Calculated properties

## Li2TlAsBr6 (R-3)
r2SCAN+rVV10 results
Br 4p electron count per atom (filled states): 5.4
VBM-referenced center of mass of the occupied Br 4p partial DOS: -2.17 eV

## MoMn3Pt12 (P4/mmm)
r2SCAN meta-GGA results
Mo 4d electron count per atom (filled states): 5.1
centroid of the occupied Mo 4d PDOS (E_F = 0): -3.56 eV
Mn 3d electron count per atom (filled states): 5.5
centroid of the occupied Mn 3d PDOS (E_F = 0): -2.92 eV
Pt 5d electron count per atom (filled states): 9.0
centroid of the occupied Pt 5d PDOS (E_F = 0): -3.62 eV

## Sc2Pd8Te (P4/mmm)
r2SCAN meta-GGA results
Sc 3d electron count per atom (filled states): 1.7
centroid of the occupied Sc 3d PDOS (E_F = 0): -2.78 eV
Pd 4d electron count per atom (filled states): 9.3
centroid of the occupied Pd 4d PDOS (E_F = 0): -3.05 eV
Te 5s electron count per atom (filled states): 1.7
centroid of the occupied Te 5s PDOS (E_F = 0): -12.87 eV

## K3Na2BiF9 (P-3m1)
r2SCAN meta-GGA results
F 2p electron count per atom (filled states): 5.7
VBM-referenced center of mass of the occupied F 2p partial DOS: -2.52 eV

## MgPuF5 (C2/c)
r2SCAN+U results
Pu 6d electron count per atom (filled states): 0.9
VBM-referenced center of mass of the occupied Pu 6d partial DOS: -5.89 eV
Pu 5f electron count per atom (filled states): 5.2
VBM-referenced center of mass of the occupied Pu 5f partial DOS: -0.38 eV
F 2p electron count per atom (filled states): 5.6
VBM-referenced center of mass of the occupied F 2p partial DOS: -5.29 eV

## Rb6OsF12 (R-3)
r2SCAN meta-GGA results
Rb 4p electron count per atom (filled states): 6.0
VBM-referenced center of mass of the occupied Rb 4p partial DOS: -7.35 eV
Os 5d electron count per atom (filled states): 4.9
VBM-referenced center of mass of the occupied Os 5d partial DOS: -4.46 eV
F 2p electron count per atom (filled states): 5.6
VBM-referenced center of mass of the occupied F 2p partial DOS: -2.10 eV

## Ti8Co2Bi (C2/m)
r2SCAN meta-GGA results
Ti 3d electron count per atom (filled states): 3.0
centroid of the occupied Ti 3d PDOS (E_F = 0): -1.59 eV
Co 3d electron count per atom (filled states): 7.9
centroid of the occupied Co 3d PDOS (E_F = 0): -2.30 eV
Bi 6s electron count per atom (filled states): 1.7
centroid of the occupied Bi 6s PDOS (E_F = 0): -12.00 eV

## CsSrMn2Cl8 (P-3)
r2SCAN+U+rVV10 results
Cs 5p electron count per atom (filled states): 6.0
centroid of the occupied Cs 5p PDOS (E_F = 0): -6.45 eV
Mn 3d electron count per atom (filled states): 5.1
centroid of the occupied Mn 3d PDOS (E_F = 0): -2.97 eV
Cl 3p electron count per atom (filled states): 5.6
centroid of the occupied Cl 3p PDOS (E_F = 0): -1.95 eV

## CaY2Co (C2/m)
r2SCAN meta-GGA results
Y 4d electron count per atom (filled states): 2.2
centroid of the occupied Y 4d PDOS (E_F = 0): -1.41 eV
Co 3d electron count per atom (filled states): 7.9
centroid of the occupied Co 3d PDOS (E_F = 0): -1.88 eV

## scheelite calcium wolframate
r2SCAN meta-GGA results
W 5d electron count per atom (filled states): 3.1
VBM-referenced center of mass of the occupied W 5d partial DOS: -3.74 eV
O 2p electron count per atom (filled states): 4.9
VBM-referenced center of mass of the occupied O 2p partial DOS: -2.11 eV

## Fe3Sb(PO4)4 (Pm)
r2SCAN+U results
P 3p electron count per atom (filled states): 1.0
centroid of the occupied P 3p PDOS (E_F = 0): -7.26 eV
O 2p electron count per atom (filled states): 5.0
centroid of the occupied O 2p PDOS (E_F = 0): -5.14 eV

## AgCu2GeSe4 (I-42m)
r2SCAN meta-GGA results
Ge 4p electron count per atom (filled states): 2.2
Se 4p electron count per atom (filled states): 4.6
centroid of the occupied Se 4p PDOS (E_F = 0): -3.31 eV

## MoCoRu2 (P4/mmm)
r2SCAN meta-GGA results
Mo 4d electron count per atom (filled states): 5.1
centroid of the occupied Mo 4d PDOS (E_F = 0): -3.36 eV
Co 3d electron count per atom (filled states): 7.7
centroid of the occupied Co 3d PDOS (E_F = 0): -2.30 eV
Ru 4d electron count per atom (filled states): 7.2
centroid of the occupied Ru 4d PDOS (E_F = 0): -3.12 eV

## Tl2B4O5(OH)4·H2O (P-1)
r2SCAN meta-GGA results
B 2p electron count per atom (filled states): 1.1
VBM-referenced center of mass of the occupied B 2p partial DOS: -5.12 eV
O 2p electron count per atom (filled states): 4.9
VBM-referenced center of mass of the occupied O 2p partial DOS: -3.26 eV

## RbPaGeO5 (C2/c)
r2SCAN meta-GGA results
Rb 4p electron count per atom (filled states): 5.9
VBM-referenced center of mass of the occupied Rb 4p partial DOS: -8.27 eV
Pa 6d electron count per atom (filled states): 1.6
VBM-referenced center of mass of the occupied Pa 6d partial DOS: -2.82 eV
Pa 5f electron count per atom (filled states): 1.5
VBM-referenced center of mass of the occupied Pa 5f partial DOS: -1.64 eV

## FeOF3 (P-1)
r2SCAN+U+rVV10 results
Fe 3d electron count per atom (filled states): 5.5
VBM-referenced center of mass of the occupied Fe 3d partial DOS: -7.27 eV
O 2p electron count per atom (filled states): 3.7
VBM-referenced center of mass of the occupied O 2p partial DOS: -4.47 eV
F 2p electron count per atom (filled states): 5.7
VBM-referenced center of mass of the occupied F 2p partial DOS: -4.40 eV

## Mg3Ag3Ga8 (Immm)
r2SCAN meta-GGA results
Ag 4d electron count per atom (filled states): 9.8
centroid of the occupied Ag 4d PDOS (E_F = 0): -5.65 eV
Ga 4s electron count per atom (filled states): 1.2
centroid of the occupied Ga 4s PDOS (E_F = 0): -6.77 eV
Ga 4p electron count per atom (filled states): 2.5
centroid of the occupied Ga 4p PDOS (E_F = 0): -3.70 eV

## CuAsSe2 (Cm)
r2SCAN+rVV10 results
Cu 3d electron count per atom (filled states): 9.7
centroid of the occupied Cu 3d PDOS (E_F = 0): -2.45 eV
As 4s electron count per atom (filled states): 1.8
centroid of the occupied As 4s PDOS (E_F = 0): -11.08 eV
As 4p electron count per atom (filled states): 2.9
Se 4p electron count per atom (filled states): 4.4

## Tl2ZnNp3O12 (P-1)
r2SCAN+U results
Np 6d electron count per atom (filled states): 1.7
VBM-referenced center of mass of the occupied Np 6d partial DOS: -3.61 eV
Np 5f electron count per atom (filled states): 3.5
VBM-referenced center of mass of the occupied Np 5f partial DOS: -1.99 eV
O 2p electron count per atom (filled states): 4.5
VBM-referenced center of mass of the occupied O 2p partial DOS: -2.48 eV

## La6Pd2Au (Immm)
r2SCAN meta-GGA results
Au 5d electron count per atom (filled states): 9.5
centroid of the occupied Au 5d PDOS (E_F = 0): -4.69 eV

## Y5Cu2Sn (I4/mcm)
r2SCAN meta-GGA results
Sn 5p electron count per atom (filled states): 3.3
centroid of the occupied Sn 5p PDOS (E_F = 0): -2.10 eV

## SrZn3(CO3)4 (R32)
r2SCAN meta-GGA results
Zn 3d electron count per atom (filled states): 10
VBM-referenced center of mass of the occupied Zn 3d partial DOS: -4.38 eV
C 2p electron count per atom (filled states): 1.4
VBM-referenced center of mass of the occupied C 2p partial DOS: -6.56 eV
O 2p electron count per atom (filled states): 4.9
VBM-referenced center of mass of the occupied O 2p partial DOS: -3.72 eV

## C10H12N2O5 (P21)
r2SCAN+rVV10 results
N 2p electron count per atom (filled states): 3.5
VBM-referenced center of mass of the occupied N 2p partial DOS: -5.65 eV

## dicopper sulfide (Imm2)
r2SCAN meta-GGA results
Cu 3d electron count per atom (filled states): 9.8
centroid of the occupied Cu 3d PDOS (E_F = 0): -3.31 eV
S 3p electron count per atom (filled states): 5.0
centroid of the occupied S 3p PDOS (E_F = 0): -5.74 eV